crystal & symmetry & case & theory & remark & surface energy σ [J/m²] \\
\hline
tetragonal MgCo3Al2 & P4/mmm & (110) surface plane, t_film = 8.1 Å & PET-OMat-S (machine-learned potential) & - & 1.9 \\
C54 titanium disilicide & Fddd & (101) surface plane & DFT (r2SCAN) & - & 2.0 \\
Ag4Al & I4/m & (110) surface, 4.5 Å film & DFT (PBEsol) & - & 1.3 \\
Pd3CuIn2 & P4/mmm & (110) surface, 9.2 Å film & BEEF-vdW & doubtful: it includes the strain energy of another functional's geometry & 0.8 \\
tetragonal SrAu2Sn2 & P4/nmm & (100) surface plane, SrAu2Sn2 termination above SrAu2Sn2 & DFT (r2SCAN) & - & 0.7 \\
MgAl2SnN4 & I-42m & (102) surface & DFT (r2SCAN) & - & 2.1 \\
CdZn2Te3 & Imm2 & (312) surface & DFT (r2SCAN) & - & 0.3 \\
orthorhombic TaRe4C5 & Amm2 & (021) surface plane & DFT (r2SCAN) & - & 3.4 \\